Calculated properties

Ca₂Gd₂O₅ [C2/m] by r²SCAN => unit cell volume 513.7 Å³, number of formula units Z 4
Ba₂HfZrS₆ [P4/mmm] by GGA-PBE => unit cell volume 254.3 Å³, number of formula units Z 1, volume per atom 25.43 Å³
HfRh₃H [Pm3̄m] by r²SCAN => unit cell volume (Z = 1) 62.00 Å³
ZnIn₂SnO₆ [Ibca] by r²SCAN => unit cell volume 992.0 Å³, number of formula units Z 8
BaZn3O4 [Pnma] by r²SCAN => unit cell volume (32 atoms) 450.9 Å³
ZnSe [Fm-3m] by DFT-LDA => unit cell volume 144.9 Å³, number of atoms in the cell 8
TaNbTe2 [P-62m] by vdW-DF-cx => unit cell volume (12 atoms) 254.3 Å³
YLiH₂F₂ [R3m] by SevenNet-l3i5+D3(BJ) (machine-learned potential) => unit cell volume (hexagonal axes, Z = 3) 244.7 Å³
Ir₅Co [P4/mmm] by GGA-PBEsol => unit cell volume (Z = 1) 80.75 Å³
MgZnI4 [P2/m] by PET-MAD-S 1.6+D3(BJ) (machine-learned potential) => unit cell volume 195.5 Å³, number of formula units Z 1
bcc elemental iron by EAM (force field) => unit cell volume 23.54 Å³, number of atoms in the cell 2
NbAs2 [C2/m] by PET-OMAD-S (machine-learned potential) => unit cell volume (Z = 4) 213.2 Å³
Ti₅Si₂Sb₂ [Cmce] by r²SCAN => unit cell volume (Z = 4) 629.3 Å³
ecandrewsite (zinc metatitanate) by GGA-PBEsol => unit cell volume (hexagonal axes) 307.4 Å³, number of atoms in the cell 30
Sn₄O₇ [P2/m] by r²SCAN => unit cell volume (44 atoms) 591.8 Å³
InGaAl₂B₂As₆ [Pm] by GGA-PBEsol => unit cell volume 242.6 Å³, number of formula units Z 1, volume per atom 20.22 Å³